DFT results

r²SCAN+rVV10 run on AgBF6 [P-1] finished: elastic shear modulus = 11 GPa, Young's modulus = 28 GPa